{"compound": "HfZrTiS6", "space_group": "P3m1", "system": "+0.75% uniaxial strain along [11-20]", "method": "rVV10", "remark": "doubtful: the cells may differ in a second way, such as a distortion that only some of them made, so their differences needn't come from the stated change", "lowest optical phonon frequency at Γ (imaginary shown as negative) [cm-1]": -29.89}
{"compound": "cubic MgSe2(100) grown on cubic Si(111)", "method": "r²SCAN+rVV10 with HSE06 band edges", "VBO (MgSe2 relative to Si) [eV]": -1.32, "CBO (MgSe2 relative to Si) [eV]": 0.23}
{"compound": "ZnLi4TeO6", "space_group": "C2", "method": "r2SCAN", "hole eff. mass (5° from [101]) [m_0]": 1.8, "effective mass of holes in the b direction [m_0]": 2.4, "hole eff. mass (4° from [10−1]) [m_0]": 17}
{"compound": "Mo2LaSi2C", "space_group": "P4/mmm", "system": "+0.8% uniaxial deformation along [110]", "method": "HSE06", "density of states within about 0.2 eV of the Fermi energy [states/eV per atom]": 0.331, "elastic strain energy [meV per atom]": 0.860, "uniaxial stress (tension positive) [GPa]": 2.071}